{"formula": "La2MgGeO6", "sg": "R-3", "xc": "r2SCAN", "Mg quadrupolar coupling magnitude [MHz]": 1.33, "Mg NQR frequency ν_NQR (highest line) [MHz]": 0.398, "germanium electric field gradient (V_zz) [×10²¹ V/m²]": 0.38, "EFG asymmetry parameter η at the Ge site": 0.00, "Ge quadrupolar coupling magnitude [MHz]": 1.82, "Ge NQR frequency ν_NQR (highest line) [MHz]": 0.303}
{"formula": "YOs3O9", "sg": "P21/m", "xc": "r2SCAN", "m_h* at 2° from [101] [m0]": 1.9, "effective hole mass parallel to b [m0]": 3.3, "m_h* at 23° from [10−1] [m0]": 34}
{"formula": "F6 Fr1 Re1", "sg": "R-3m, rhombohedral", "xc": "r2SCAN", "Re–F nearest-neighbor distance [angstrom]": 1.89, "Fr–F nearest-neighbor distance [angstrom]": 3.19}
{"formula": "Br8 Na1 Pb2 Pu1", "sg": "P-1, triclinic", "xc": "HSE06", "theoretical minimum vertical gap between the valence and conduction bands [eV]": 3.23}